According to MACE-MPA-0 (machine-learned potential), AlTe6Y3 (space group R-3) (at 1 GPa) has a volume of 32.3 Å³/atom.
According to r2SCAN, Al2InP3 (space group I-4m2) (+3% uniaxial strain along [001]) has a volume of 22.3 Å³/atom.
At the BLYP level, C15 Laves phase CeIr2 shows a volume of 19.5 Å³/atom.
At the PBEsol level, As3Ba3In2P (space group C2) (at 3 GPa) shows a volume of 28.9 Å³/atom.
At the r2SCAN level, F4FrSc (space group Cmcm) shows a volume of 20.2 Å³/atom.
According to PBEsol, ordered MgS0.5Se0.25Te0.25 (space group P3m1) has a volume of 25.8 Å³/atom.
According to r2SCAN, IrRu2 (space group Cmcm) has a volume of 13.7 Å³/atom.
According to PBEsol, Al8CuZr2 (space group P4/mmm) has a volume of 16.6 Å³/atom.